Crystal & Space group & System & Theory & Remark & Result \\
\hline
YTiCu2 & P4/mmm & cell parameters taken from YTiRu2 & PBEsol+SOC & - & near-Fermi-level density of states (DOS, window half-width ≈ 0.2 eV) 1.101 states/eV per atom; max. atomic spin moment ms 0.361 μ_B; maximum absolute site-resolved orbital moment m_orb 0.003 μ_B \\
MgGeAs2 & I-42d & electrons & r²SCAN+SOC & - & maximum PF/τ at 300 K with a Seebeck coefficient of at least 100 μV/K in magnitude 18 ×10¹⁰ W/(m K² s) \\
Cu2FeSnS4 (copper iron tin sulphide) & P-42m & - & r²SCAN+U and PBEsol+U & signs depend on the cell's orientation & piezo constant e14 -0.11 C/m2; piezo constant e36 -0.13 C/m2 \\
TlCaMnBr6 & P-3 & - & r²SCAN+U+rVV10 shifted to the HSE06 gap & - & refractive index in the long-wavelength limit 2.39; electronic dielectric constant 5.69; 589 nm refractive index 1.75; zero-frequency electronic birefringence Δn(0) 0.105; Δn at 589 nm 0.444; photon energy at which the direct absorption coefficient reaches 1 μm⁻¹ 1.09 eV \\
Mg2CuIn & Amm2 & - & r2SCAN & - & DOS at the Fermi level 0.30 per eV per atom \\
Zn0.125Cd0.875Se/Hg0.625Zn0.0625Cd0.3125Se interface on a (001) Zn0.25Cd0.75Se substrate & - & - & HSE06+SOC & - & Ec(Hg0.625Zn0.0625Cd0.3125Se) - Ec(Zn0.125Cd0.875Se) -0.777 eV; Ev(Zn0.125Cd0.875Se) - Ev(Hg0.625Zn0.0625Cd0.3125Se) -0.365 eV; theoretical band gap of Zn0.125Cd0.875Se 1.44 eV; theoretical band gap of Hg0.625Zn0.0625Cd0.3125Se 0.294 eV \\
Cs3HgSn4 & Pmmn & - & r2SCAN & - & theoretical band gap 0.00 eV \\
Ag3Sn(100) grown on AlInN2(100) [wurtzite (11-20)] & - & - & r²SCAN+rVV10 & this method failed a lab check: work of separation & ideal work of separation 1.61 J/m2 \\
Y2In & Pnma & - & r2SCAN & - & closest Y–In contact distance 3.19 Å \\
Sc6AsPS4 & Pmmm & 1 + 1 superlattice & r2SCAN & - & near-Fermi-level density of states (DOS, window half-width ≈ 0.4 eV) 0.436 states/eV per atom \\
Na3US4 & Cmmm & - & r2SCAN & - & magnetic moment per atom 0.00 μ_B/atom \\
ErMnO3 & Pnma & - & r²SCAN+U & - & NV (300 K) 1.1e+20 cm⁻³; energy separation to the next valence band of the same spin 0.56 eV; energy separation between the spin-up and spin-down valence-band maxima 1.73 eV \\
Ca2RhIrO6 & C2/m & - & r2SCAN & - & E_form -1.92 eV atom⁻¹ \\
CuRu2OI6 & P2/c & - & r²SCAN+rVV10 & - & E_form -0.26 eV atom⁻¹ \\
Sr5CaO6 & C2/m & - & rigid-ion Morse (force field) & - & bulk modulus B 81 GPa \\
BiNiPaO6 & P312 & - & r²SCAN+U & - & avg. Bader charge (Bi) 2.63 e; avg. Bader charge (Ni) 1.36 e; avg. Bader charge (Pa) 3.05 e; avg. Bader charge (O) -1.17 e \\